Simulation summary

Y₆AsTe₂Se₃ [C2/m, no. 12]
functional: r2SCAN+rVV10
elastic constant C46: 23.9 GPa

MgHfPt₂Al₂ [P3̄m1, no. 164]
functional: DFT-r2SCAN
real part ε_1 of the complex permittivity for 633 nm light: 2.0
imaginary dielectric function ε_2(633 nm): 15

Rb₃AcU₂O₉ [P3̄m1, no. 164]
functional: DFT-r2SCAN
EFG V_zz (Ac): -11.8 ×10²¹ V/m²
Ac-site field-gradient asymmetry parameter: 0.00
EFG V_zz (U): 11.9 ×10²¹ V/m²
U-site field-gradient asymmetry parameter: 0.00

MgCdZn₂O₄ [I4̄2m, no. 121]
functional: DFT-HSE06
remark: doubtful: it includes the strain energy of another functional's geometry
formation enthalpy: -1.7 eV per atom

Rb₂PdF₃Cl [Amm2, no. 38], same cell size and shape as K₂PdF₃Cl
functional: r2SCAN+D3(BJ)-ATM
static k value: 5

CdZnTe2 [Cm], Cd vacancy, site 2a at 0.24 0 0.74, in the growth that favours it most
functional: r2SCAN+rVV10 with HSE06 band edges
energy of defect formation with the Fermi level at the gap centre: 0.70 eV

BiCu3S3 [P212121], Cr on Cu's site, site 4a at 0.06 0.17 0.6
functional: r2SCAN with HSE06 band edges
(2+/+) charge transition level above the VBM: 0.33 eV
(2+/+) charge transition level below the CBM: 1.38 eV
(+/0) charge transition level above the VBM: 0.99 eV
(+/0) charge transition level below the CBM: 0.72 eV
(0/−) charge transition level above the VBM: 1.45 eV
(0/−) charge transition level below the CBM: 0.26 eV

Sc₄RhPt₂Zn (101̄0) [R3̄m, no. 166], 4.0 Å slab
functional: DFT-HSE06
computed bandgap energy: 0.0 eV

Si₂N₂O(110) [Cmc2₁] with an YB₁₂(110) [Fm3̄m] overlayer
functional: r2SCAN+rVV10
remark: this method failed a lab check: work of separation
interface separation energy: 2.82 J/m²

Cs₂YbFe(CN)₆ [Fm3̄m, no. 225]
functional: DFT-r2SCAN
computed min. direct gap (incl. SOC): 0.56 eV

Al5O6(BO3) [Cmc21], (110) surface, ending in B over O
functional: DFT-r2SCAN
shift of the outer B atoms toward the vacuum, relative to the slab midplane: -0.29 angstrom

Zn₂Sn₂As₃N [C2, no. 5], antimony replacing tin, Δμ from equilibrium with the host's decomposition products
functional: r2SCAN with HSE06 band edges
energy of defect formation with the Fermi level at the gap centre: 0.74 eV

NiOsSb₄ [P2/m, no. 10]
functional: DFT-r2SCAN
crystallographic density D_x: 9.41 g/cm³
formation energy with respect to competing phases: 49 meV per atom
atomisation energy per atom: 3.92 eV per atom
D(E_F): 0.22 per eV per atom

Ge₂WO₅ [P2₁/c, no. 14]
functional: DFT-HSE06
computed bandgap energy: 3.2 eV

a-Si₀.₄₄Ta₀.₃₂Y₀.₂₄O₂.₀₄
functional: DFT-r2SCAN
remark: a learned potential made the glass
formation energy per atom: -3.126 eV per atom

C₃H₈CaNO₇P [P2₁, no. 4], hole carriers
functional: HSE06 + spin-orbit coupling
remark: The holes are so heavy that they may hop rather than move in bands, which the calculation assumes
S (600 K, doping 1e+18 cm⁻³): 788 uV/K
S (600 K, doping 1e+19 cm⁻³): 590 uV/K
S (600 K, doping 1e+20 cm⁻³): 391 uV/K
S (600 K, doping 1e+21 cm⁻³): 189 uV/K

BaZnAsF [P4/nmm, no. 129]
functional: DFT-r2SCAN
Fröhlich polaron constant α of conduction electrons: 1.07
polaron binding energy for electrons: 32 meV
electron-polaron mass m_pol: 0.29 m0
average LO phonon energy: 29 meV

Heusler MgPd₂Sb, single nickel impurity atom
functional: DFT-r2SCAN
remark: it replaces Pd
ΔH_soln (at solute saturation): 0.55 eV
solute relaxation volume: -4.8 Å³ per solute atom

Na₅NpTe₄ [Immm, no. 71]
functional: r2SCAN+rVV10
nearest-neighbour bond length d(Na–Te): 3.00 angstrom
nearest-neighbour bond length d(Np–Te): 3.20 angstrom

vertical MoSeTe/WSTe heterostructure of monolayers
functional: r2SCAN+rVV10 with HSE06 band edges
conduction band offset (MoSeTe relative to WSTe): -0.419 eV

CoHfS₃ [P2₁/m, no. 11]
functional: HSE06+D3
computed bandgap energy: 1.4 eV

Y2Ni2Zn [Immm]
functional: DFT-r2SCAN
λ at the reflectance dip: 600 nm
reflectivity at the bottom of the spectral dip: 51 %

NbBO4 [I41/amd], temperature: 300
functional: DFT-HSE06
lattice thermal conductivity along the c axis at room temperature (BTE, HSE06): 49.60 W m-1 K-1

Y₂Cu₂Al [Immm, no. 71]
functional: DFT-r2SCAN
magnetic polarization J: 0.050 T
spin polarisation P(E_F): 6 %

Ti₂SiGeO₈ [I4̄m2, no. 119]
functional: SevenNet-0 (machine-learned potential)
lowest zone-centre optic mode frequency (negative when imaginary): 83.18 cm-1

BiRhO₃ [Cmcm, no. 63]
functional: DFT-r2SCAN
formation enthalpy: -1.1 eV per atom

Bi₃InSe₆ [R3m, no. 160]
functional: r2SCAN + spin-orbit coupling
remark: The undoped crystal's own electrons and holes change the coefficient by 10 μV/K or more up to 10¹⁸ per cm³ at 300 K, up to 10¹⁹ at 600 K and up to 10²⁰ at 900 K, and the second set's often at heavier doping and lower temperature too. Those values, of which some even have their sign reversed, hang on the gap, and on giving electrons and holes the same relaxation time. r2SCAN usually makes a gap too narrow. HSE06 gives these bands a gap of 0.29 eV
intrinsic σ/τ at room temperature: 0.016 ×10¹⁸ per Ω m s
intrinsic σ/τ at 600 K: 0.29 ×10¹⁸ per Ω m s
intrinsic σ/τ at 900 K: 0.99 ×10¹⁸ per Ω m s

Y5Ir4In [P4/mmm]
functional: DFT-r2SCAN
optical absorption per unit volume of a small spherical particle in water between 400 and 700 nm: 22 μm²/μm³
optical absorption per unit volume of a small spherical particle in water between 700 and 1350 nm: 5.3 μm²/μm³

La₈CuGe₅ [I4̄, no. 82]
functional: DFT-r2SCAN
resistivity–mean free path product along the worst axis: 130 ×10⁻¹⁶ Ω m²

TaIrPd₂ [Amm2, no. 38]
functional: DFT-r2SCAN
resistivity–mean free path product along the worst axis: 43.9 ×10⁻¹⁶ Ω m²

Ra₂MgCaSe₄ [P2/m, no. 10]
functional: DFT-r2SCAN
lowest zone-centre optic mode frequency (negative when imaginary): 42.54 cm-1
one-third of the trace of the high-frequency dielectric tensor: 5.312
isotropically averaged refractive index n(λ → ∞): 2.305

PrErCu₂O₂S₂ [P4mm, no. 99]
functional: DFT-HSE06
remark: 4f levels left out
computed smallest direct gap: 2.61 eV